Zn2PBr [P3m1] was studied in PBE+D3(BJ), where its cell volume V equals 93.90 Å³ and its number of atoms in the cell equals 4.

Ag2In2SSe3 [C2] was studied in DFT (r2SCAN), where its cell volume V equals 433.6 Å³, its number of formula units Z equals 2 and its volume per atom equals 27.10 Å³.

beryllium selenide [P-3m1] was studied in rVV10, where its cell volume V (4 atoms) equals 74.90 Å³ and its volume per atom equals 18.73 Å³.

Within hybrid DFT (HSE06), Nowotny–Juza lithium zinc arsenide is found to have a cell volume V (12 atoms) of 208.8 Å³.

Within r2SCAN+rVV10, Nb2CSe2 [P3m1] is found to have a cell volume V (5 atoms) of 86.35 Å³ and a volume per atom of 17.27 Å³.

Within DFT-PBE, Mn2Si [P-3m1] is found to have a cell volume V of 67.32 Å³ and a number of atoms in the cell of 6.

CdZn3O4 [R3m] was studied in DFT-PBEsol, where its cell volume V (hexagonal axes, 24 atoms) equals 307.9 Å³.

Within DFT (r2SCAN), Ag5Au2Zn5 [C2/m] is found to have a cell volume V of 382.8 Å³ and a number of formula units Z of 2.

Within EAM (force field), Ag2Pd2Ni [P2/m] is found to have a cell volume V (Z = 2) of 150.1 Å³.

Within DFT (LDA), cubic lead(II) zirconate [Pm-3m] is found to have a cell volume V of 69.32 Å³ and a number of formula units Z of 1.

vanadyl selenite [P2_1/c] was studied in hybrid DFT (HSE06), where its cell volume V (Z = 4) equals 323.8 Å³.

Within DFT (r2SCAN), Ta3BC2 [I41/amd] is found to have a cell volume V of 538.6 Å³ and a number of formula units Z of 8.

Within DFT-PBEsol, LaMoN3 [Ama2] is found to have a cell volume V (Z = 4) of 318.6 Å³.

ordered Ba0.5Ca0.5O [P4/mmm] was studied in SCAN+rVV10, where its cell volume V equals 71.34 Å³ and its number of atoms in the cell equals 4.

Within DFT (r2SCAN), YTi2InC [P4/mmm] is found to have a cell volume V of 89.41 Å³ and a number of atoms in the cell of 5.

Nb2CAs MAX phase was studied in HSEsol, where its cell volume V (8 atoms) equals 110.9 Å³ and its volume per atom equals 13.86 Å³.

Within r2SCAN+rVV10, FeCoRhSbAs4 [P21/c] is found to have a cell volume V of 1056 Å³, a number of formula units Z of 8 and a volume per atom of 16.50 Å³.

WMnIr2 [Pmm2] was studied in DFT (r2SCAN), where its cell volume V equals 57.60 Å³, its number of formula units Z equals 1 and its volume per atom equals 14.40 Å³.

ScAlTeO6 [P42nm] was studied in HSEsol, where its cell volume V equals 187.7 Å³, its number of formula units Z equals 2 and its volume per atom equals 10.43 Å³.

HfTi2InB [P4/mmm] was studied in DFT-PBEsol, where its cell volume V equals 84.11 Å³ and its number of atoms in the cell equals 5.

Within SevenNet-l3i5 (machine-learned potential), Sc8Ir2Cu3AuIn2 [Pm] is found to have a cell volume V of 304.9 Å³, a number of formula units Z of 1 and a volume per atom of 19.05 Å³.

Within HSE12, V6RhNi [Pm-3] is found to have a cell volume V of 101.3 Å³, a number of atoms in the cell of 8 and a volume per atom of 12.66 Å³.

Within DFT (LDA), Y4P2Se3 [P-6m2] is found to have a cell volume V of 227.6 Å³ and a number of atoms in the cell of 9.

Ta4AlGe [I422] was studied in r2SCAN+D3(BJ), where its cell volume V (12 atoms) equals 199.5 Å³.

ordered HgTe0.5S0.25Se0.25 [Cm] was studied in DFT-PBEsol, where its cell volume V equals 492.9 Å³ and its number of atoms in the cell equals 16.

Bi2InPSe3 [P3m1] was studied in rev-vdW-DF2, where its cell volume V (7 atoms) equals 198.1 Å³.

Within PET-MAD-S 1.6 (machine-learned potential), Sn2Ag3AuIn2Bi2 [P3m1] is found to have a cell volume V (10 atoms) of 283.9 Å³ and a volume per atom of 28.39 Å³.

Within r2SCAN+rVV10, Ag3TaSe4 [P-43m] is found to have a cell volume V (8 atoms) of 232.7 Å³ and a volume per atom of 29.09 Å³.

Within DFT-PBE, chalcopyrite CGSe is found to have a cell volume V (Z = 4) of 365.2 Å³ and a volume per atom of 22.83 Å³.

Li3In2 [R-3m] was studied in DFT-PBE, where its cell volume V (hexagonal axes, Z = 3) equals 287.9 Å³ and its volume per atom equals 19.19 Å³.

Within hybrid DFT (HSE06), zinc monoxide [F-43m] is found to have a cell volume V of 95.44 Å³, a number of formula units Z of 4 and a volume per atom of 11.93 Å³.

C10H18BF3NO3PS [P-1] was studied in r2SCAN+rVV10, where its cell volume V (Z = 2) equals 720.5 Å³.